* V2Ni3Pt4 (space group C2/m): r²SCAN net moment 0.00 μB per formula unit
* Ti2Co12P7 (space group P-6, no. 174): WC net moment 4.49 μB per formula unit
* Ta7Co4B7Te2 (space group Cm, no. 8): r2SCAN+rVV10 (remark: the magnetic order is undecided) net moment 0.00 μB per formula unit
* NiPtO4 (space group P2/m, no. 10): r2SCAN+rVV10 net moment 0.00 μB per formula unit
* Hf3Zr3N (space group P31m, no. 157): r²SCAN net moment 0.00 μB per formula unit
* La4GeSb (space group P2_1/m, no. 11): r²SCAN net moment 0.00 μB per formula unit
* Mn2Ta2O7 (space group Fd-3m, no. 227): HSEsol (remark: not the ground state) net moment 10.00 μB per formula unit
* magnesium indium telluride (MgIn2Te4) (space group I-4, no. 82): r2SCAN+rVV10 net moment 0.00 μB per formula unit
* VWSe2Te2 (space group P-6m2, no. 187): rVV10+SOC (remark: another spin order may be lower) net moment 0.96 μB per formula unit
* BaCuFeO3 (space group P2/c): r2SCAN+U net moment 0.00 μB per formula unit
* Mg3Al2As4 (space group P-42m, no. 111): r²SCAN net moment 0.00 μB per formula unit
* ZnFeF5 (space group C2/c, no. 15): r2SCAN+U+rVV10 net moment 0.00 μB per formula unit